DFT results

CaZnO₂ (#59), -1.2% biaxial strain parallel to (001) by vdW-DF2 -> mean electron mass 0.34 electron masses
Cs₄HFBr₂ (#10) by EV93 -> mean electron mass 0.70 electron masses
HfSn(BO₃)₂ (#148) by DFT-r2SCAN -> mean electron mass 1.10 electron masses
RbBaP (#216) by vdW-DF-cx -> mean electron mass 0.25 electron masses